DFT results

| Compound | Space group | Functional | Electron DOS effective mass [m0] | Effective density of states for electrons at room temperature [cm⁻³] | Energy offset of the second conduction band from the first [eV] | Effective mass of holes [m0] | Hole density-of-states effective mass [m0] | Effective density of states in the valence band at room temperature [cm⁻³] |
|---|---|---|---|---|---|---|---|---|
| C8H18N2NiP2S2 | P21/c | r2SCAN+rVV10 | 7.7 | 5.4e+20 | 0.00 | 2.6 | 8.0 | 5.7e+20 |